Q: What does r2SCAN give for a substitutionally disordered alloy of Ga0.5Co0.5Pt3 (No. 221)?
A: The E_mix is 17.2 meV atom⁻¹, the enthalpic interaction parameter is 0.275 eV per shared site, the net magnetic spin moment μ_spin is 0.42 μ_B/atom, the crystallographic density Dx is 18.3 g/cc and the V/V_Vegard − 1 is 0.2 %.

Q: What does r2SCAN give for Y3RuGa (Fmmm)?
A: The per-atom electron population of the occupied Ga(4p) states is 2.5 and the barycentre of the filled part of the Ga 4p band referenced to the Fermi energy is -2.05 eV.

Task: estimate the DD-RSH-CAM result for Ta_{Y} in YAG (YAG) (No. 230).
Answer: double donor level (2+/+) above Ev 4.41 eV, double donor level (2+/+) below Ec 3.74 eV, donor level (+/0) above Ev 5.96 eV, donor level (+/0) below Ec 2.19 eV, acceptor level (0/-) above Ev 7.49 eV and acceptor level (0/-) below Ec 0.65 eV

Task: estimate the r2SCAN result for La3B2N4 (No. 71).
Answer: one-dimensional r.m.s. amplitude of vibration of lanthanum atoms at 0 K 0.032 angstrom, one-dimensional r.m.s. amplitude of vibration of boron atoms at 0 K 0.054 angstrom and one-dimensional r.m.s. amplitude of vibration of nitrogen atoms at 0 K 0.057 angstrom